| compound | space group | method | states at the Fermi level [per eV per atom] |
|---|---|---|---|
| LaCu2Sn2 | P21/m | DFT (r2SCAN) | 0.36 |
| RhSn$_4$S$_8$ | R-3m | DFT (r2SCAN) | 0.25 |
| TaFeSi | P2$_1$/m | DFT (r2SCAN) | 0.51 |